Simulation summary

Within r2SCAN+rVV10 with HSE06 band edges, CeO2(111)/Nd2O2Se(0001) (remark: 4f levels left out) is found to have a valence band step from Nd2O2Se to CeO2 of -1.49 eV and a conduction band step from Nd2O2Se to CeO2 of -0.99 eV. SrPtIrO6 (P312) was studied in r2SCAN + spin-orbit coupling, where its Pt orbital moment for magnetization along the c axis equals 0.036 μB and its orbital magnetic moment of platinum with spins along [1 −1 0] equals 0.045 μB. Within HSE06 hybrid DFT, La2NTe (P4/nmm) is found to have a theoretical electronic band gap of 0.00 eV. Within r2SCAN meta-GGA, AlCuSTe (Cc) is found to have an average Bader charge of Cu of 0.39 e, an average Bader charge of Al of 2.17 e, an average Bader charge of Te of -1.13 e and an average Bader charge of S of -1.43 e. O5SiSrTi (C2/c) was studied in r2SCAN meta-GGA, where its second-order elastic constant C11 equals 231 GPa, its second-order elastic constant C12 equals 74.8 GPa, its second-order elastic constant C13 equals 71.1 GPa, its second-order elastic constant C22 equals 326 GPa, its second-order elastic constant C23 equals 91.1 GPa and its second-order elastic constant C33 equals 259 GPa. Lithium at an interstitial site in non-crystalline Hf0.1818Si0.1818N0.1818O0.4545 (average over sites) was studied in HSE06 hybrid DFT (remark: this method failed its lab check in oxides; a learned potential made the glass; the carrier often lies away from the defect), where its charge-state transition level (+1/0) referenced to the VBM equals 3.56 eV and its charge-state transition level (+1/0) under the CBM equals 0.82 eV. Within r2SCAN meta-GGA, MnFe3 intermetallic (Pm-3n) is found to have a bare conduction-electron plasma energy E_p of 2.91 eV, a lowest plasmon energy ħω_pl of 11.43 eV, a plasmonic figure of merit −ε′/ε″ at 633 nm of 0.22, a solar-weighted absorptance of an optically thick sample of 40 %, a VLT (10 nm film) of 20 % and an average interband ε₂ between 800 and 2500 nm of 40. CsLi2ScBr6 (R-3) was studied in optB88-vdW, where its min. optical phonon freq. at Γ (imag. as negative) equals 37.59 cm^-1. Within r2SCAN+U, HMnO9Sr2V2 (P21) is found to have a per-atom electron population of the occupied Mn(3d) states of 4.9, a band center ε_3d − E_VBM of occupied Mn states of -4.00 eV, a per-atom electron population of the occupied V(3d) states of 2.9, a band center ε_3d − E_VBM of occupied V states of -3.98 eV, a per-atom electron population of the occupied O(2p) states of 4.9 and a band center ε_2p − E_VBM of occupied O states of -3.15 eV. Rb3Li2VF9 (C2/m) was studied in r2SCAN+U, where its energy offset ΔE to the next same-spin valence band equals 1.10 eV and its depth of the opposite-spin valence-band top below the VBM equals 1.18 eV. Within r2SCAN meta-GGA, Y3Mg7Ru intermetallic (P63/mmc) is found to have a first-neighbor distance r(Y–Ru) of 2.74 Å and a shortest Mg–Mg bond length of 2.99 Å. Within r2SCAN with HSE06 band edges, interstitial H in SrCF (C2/m) (in the growth that favours it most) is found to have a formation energy (charge +1, Fermi level at VBM) of -1.61 eV, a formation energy (charge 0, Fermi level at VBM) of 1.93 eV and a formation energy (charge -1, Fermi level at VBM) of 4.98 eV. Within PBEsol+DMFT, Ni9PdSn2 (P4/mmm) is found to have a largest paramagnetic-state d-shell local moment at long times of 0.363 μB, a largest instantaneous d-shell magnetic moment of 1.032 μB and a quasiparticle mass renormalization of 1.903. Ba2RuCuN (P4/mmm) was studied in r2SCAN+rVV10, where its electronic density of states at the Fermi level N(E_F) equals 0.40 per eV per atom. Within r2SCAN+rVV10, Na(100) on BaWO4(001) (remark: this method failed a lab check: work of separation) is found to have an ideal work of separation (W_sep) of 0.332 J/m2. The (1 0 0) facet of gadolinium ruthenium oxide (Gd5Ru2O12) (C2/m) (2 Gd termination above 2 O) was studied in r2SCAN meta-GGA, where its mean of the two principal surface stresses (tension positive) equals 0.3 N/m. Within r2SCAN+rVV10, non-crystalline Zn0.68Ga0.24In0.08O1.16 (remark: a learned potential made the glass) is found to have a dens. of 5.552 g/cm^3, a Young modulus of 94.2 GPa, an average cation coordination number of 4.28, a bond length averaged over all bonds of 1.974 Å and a formation energy per atom of -1.69 eV per atom. Within r2SCAN meta-GGA, LiPtGa2 intermetallic (Fm-3m) is found to have an ε_2^inter(0.5 eV) of 30, an ε_2^inter(0.75 eV) of 18, an ε_2^inter(1 eV) of 15, an ε_2^inter(1.25 eV) of 14, an ε_2^inter(1.5 eV) of 12 and an ε_2^inter(2 eV) of 9.2. PdPt2Sn4 intermetallic (R-3m) was studied in r2SCAN meta-GGA, where its ħω_p,a equals 6.9 eV and its ω_p (E ∥ c) equals 4.4 eV. Within r2SCAN meta-GGA, Ba3Eu2Si2N6 (C2/c) is found to have an electron effective mass m_n* (density of states) of 1.2 mₑ, an effective density of states in the conduction band at 300 K of 3.3e+19 per cm³, a ΔE to next CB (same spin) of 0.05 eV, an E_CBM(opposite spin) − E_CBM of 0.03 eV, a m_h* of 8.4 mₑ and a m_h* (DOS) of 4.7 mₑ. Within HSEsol, ordered LiCaBr0.5Cl2.5 (P1) is found to have a min. optical phonon freq. at Γ (imag. as negative) of 64.24 cm^-1. Br5Ca2Cs3I2 (I4/mmm) was studied in r2SCAN+rVV10, where its I NQCC (absolute value) equals 103 MHz and its frequency of the uppermost I NQR line equals 30.8 MHz. Within r2SCAN meta-GGA, InHfZr4N4 (Cm) is found to have a D(E) averaged from about 0.2 eV below to about 0.2 eV above E_F of 0.427 states/eV per atom. Within r2SCAN+U, chromium molybdenum oxide (CrMoO3) (R-3) is found to have a phonon free energy F_ph(50 K) of 73 meV/atom, a phonon free energy F_ph(100 K) of 72 meV/atom, a phonon free energy F_ph(200 K) of 66 meV/atom, a phonon free energy F_ph(298 K) of 54 meV/atom, a phonon free energy F_ph(600 K) of -20 meV/atom and a phonon free energy F_ph(1000 K) of -172 meV/atom. Within r2SCAN meta-GGA, lanthanum hafnium nitride (LaHfN2) (R-3m) is found to have a per-atom electron population of the occupied La(5d) states of 1.7, a lanthanum 5d band centre (filled states only, Fermi level at zero) of -2.91 eV, a per-atom electron population of the occupied La(4f) states of 0.2, a lanthanum 4f band centre (filled states only, Fermi level at zero) of -2.57 eV, a per-atom electron population of the occupied Hf(5d) states of 2.0 and a hafnium 5d band centre (filled states only, Fermi level at zero) of -4.01 eV. The (001) surface of C6H14N4 (P21/c) was studied in r2SCAN+rVV10, where its surface energy per unit area equals 0.17 J/m2. CaMgAu2Ga2 intermetallic (P-3m1) was studied in r2SCAN meta-GGA, where its elastic shear modulus equals 32.6 GPa, its Young modulus equals 85.1 GPa, its ν equals 0.30, its crystallographic density D_x equals 8.25 g/cm^3, its bulk modulus under hydrostatic loading equals 66.5 GPa and its universal anisotropy equals 0.75. Within r2SCAN+U, BiMnO5P (P-1) is found to have a bulk-to-shear modulus ratio of 2.04, a longitudinal wave speed c_L of 4.36 km/s, a transverse sound velocity of 2.37 km/s, a Debye-averaged speed of sound of 2.65 km/s, a θ_D of 334 K and a minimum lattice thermal conductivity κ_min of 0.91 W/(m K). The (10-12) facet of thallium scandium nitride (TlSc4N3) (P63/mmc) was studied in r2SCAN meta-GGA, where its surface energy per unit area equals 1.62 J/m2. Within HSE03, Mn6NiBi2 intermetallic (P-62m) (-3% (10-10) biaxial strain, out-of-plane dimension fixed) is found to have a D(E) averaged from about 0.2 eV below to about 0.2 eV above E_F of 0.205 states/eV per atom, a maximum local spin moment of 4.426 μB, a strain energy of 14.42 meV/atom and a mean in-plane normal stress in the tension-positive convention of -4.099 GPa. Within rSCAN, double perovskite Ba2LuO6Ru (initial space group: Fm-3m) is found to have a magnetization M of 0.30 Bohr magnetons per atom. Ba2SrUO6 (P21/c) was studied in r2SCAN meta-GGA, where its second-order elastic constant C46 equals 5.5 GPa.